First-principles data

Calculations on LiAuO2 in Cmcm with PET-OMat-S (machine-learned potential) yield a lowest optical-branch frequency at the BZ center (negative for an imaginary mode) of -178.5 cm-1.
With GGA-PBEsol, we obtain for SrPbSO6 in P312 (on the lattice of SrGeSO6) a lowest optical-branch frequency at the BZ center (negative for an imaginary mode) of -101.4 cm-1, a mean electronic dielectric constant ε∞ of 3.857, a mean long-wavelength refractive index of 1.964 and an extraordinary minus ordinary refractive index of -0.202.
With r²SCAN, we obtain for Mn1 S2 in Pa-3, no. 205 a lowest optical-branch frequency at the BZ center (negative for an imaginary mode) of 188.0 cm-1.
With GGA-PBEsol, we obtain for niggliite (PtSn) (under biaxial strain of +0.75% in the (0001) plane) a lowest optical-branch frequency at the BZ center (negative for an imaginary mode) of 72.16 cm-1.
With vdW-DF-cx, we obtain for Sc2AuCu in Fm-3m a lowest optical-branch frequency at the BZ center (negative for an imaginary mode) of 65.40 cm-1.
With GGA-PBEsol, we obtain for Hf1 O4 Zr1 in P2_1/c, no. 14 a lowest optical-branch frequency at the BZ center (negative for an imaginary mode) of 87.46 cm-1, a Tr(κL)/3 at 300 K of 13.99 W/m-K and a directionally averaged lattice thermal conductivity at 300 K without isotope scattering of 14.10 W/m-K.
Calculations on Fe1 Mn1 Ru4 Zr2 in I4/mmm, no. 139 with GGA-PBEsol yield a lowest optical-branch frequency at the BZ center (negative for an imaginary mode) of 100.6 cm-1.
Calculations on F3 In1 Zn1 in Pm-3m, no. 221 with vdW-DF-cx yield a lowest optical-branch frequency at the BZ center (negative for an imaginary mode) of 71.07 cm-1.
With PET-MAD-S 1.6 (machine-learned potential), we obtain for B1 Ba3 N3 in P4/mmm, no. 123 a lowest optical-branch frequency at the BZ center (negative for an imaginary mode) of -51.72 cm-1.
Calculations on Cu2ZnSnSeTe3 in Cm (+3% biaxial strain in the (001) plane) with GGA-PBEsol yield a lowest optical-branch frequency at the BZ center (negative for an imaginary mode) of 50.54 cm-1.
With PET-MAD-S 1.6 (machine-learned potential), we obtain for F3 K1 in R-3m, no. 166 a lowest optical-branch frequency at the BZ center (negative for an imaginary mode) of 132.0 cm-1.
With rVV10, we obtain for Mg4Cl3FAt4 in I-42m a lowest optical-branch frequency at the BZ center (negative for an imaginary mode) of -105.6 cm-1.
With r²SCAN, we obtain for Be4 O3 S1 in Amm2, no. 38 (under biaxial strain of +2% in the (001) plane, other dimensions fixed) a lowest optical-branch frequency at the BZ center (negative for an imaginary mode) of 147.8 cm-1, a mean electronic dielectric constant ε∞ of 3.615 and a mean long-wavelength refractive index of 1.901.
With GGA-PBEsol, we obtain for Au1 Cu4 Hf1 in F-43m, no. 216 (under 4 GPa pressure) a lowest optical-branch frequency at the BZ center (negative for an imaginary mode) of 109.4 cm-1.
With GGA-PBEsol, we obtain for Mg2 S1 Se1 in I-42d, no. 122 a lowest optical-branch frequency at the BZ center (negative for an imaginary mode) of 86.02 cm-1, a Tr(κL)/3 at 300 K of 10.37 W/m-K, a basal-plane (⊥ c) lattice thermal conductivity at T = 300 K of 10.34 W/m-K, a lattice contribution to the c-axis thermal conductivity at 300 K of 10.43 W/m-K and a directionally averaged lattice thermal conductivity at 300 K without isotope scattering of 10.80 W/m-K.
Calculations on Hg4 S1 Se1 Te2 in P3m1, no. 156 (in the unit cell of Cd4SSeTe2) with GGA-PBEsol yield a lowest optical-branch frequency at the BZ center (negative for an imaginary mode) of 14.26 cm-1.
With r²SCAN, we obtain for stannite Cu2MnSnSe4 in I-42m, no. 121 (under biaxial strain of +1% in the (001) plane) a lowest optical-branch frequency at the BZ center (negative for an imaginary mode) of 55.06 cm-1.
With r²SCAN, we obtain for Nb1 Pt2 Ta1 Zn8 in C2/m, no. 12 a lowest optical-branch frequency at the BZ center (negative for an imaginary mode) of -62.49 cm-1.
Calculations on TaVMoRu in P4mm (+0.5% biaxial strain in the (100) plane) with r²SCAN yield a lowest optical-branch frequency at the BZ center (negative for an imaginary mode) of 125.9 cm-1.
Calculations on Ga5 Rh1 U1 in P4/mmm, no. 123 (ε_[100] = +2.4%, uniaxial) with MACE-MPA-0 (machine-learned potential) yield a lowest optical-branch frequency at the BZ center (negative for an imaginary mode) of 93.96 cm-1.
With PET-OMat-S (machine-learned potential), we obtain for Hg2 Mg4 Se1 Te5 in P3m1, no. 156 (ε_[11-20] = -0.8%, uniaxial) a lowest optical-branch frequency at the BZ center (negative for an imaginary mode) of 15.60 cm-1.
With r²SCAN, we obtain for Ag1 Pd1 Sc1 in Cmcm, no. 63 a lowest optical-branch frequency at the BZ center (negative for an imaginary mode) of 59.31 cm-1.
With GGA-PBEsol, we obtain for Bi1 Ir1 Ti6 in Pm-3, no. 200 (under biaxial strain of +1.5% in the (001) plane) a lowest optical-branch frequency at the BZ center (negative for an imaginary mode) of 90.34 cm-1.
Calculations on MgCdZnTe3 in Cm with r²SCAN yield a lowest optical-branch frequency at the BZ center (negative for an imaginary mode) of 42.89 cm-1, a Tr(κL)/3 at 300 K of 5.940 W/m-K and a directionally averaged lattice thermal conductivity at 300 K without isotope scattering of 6.090 W/m-K.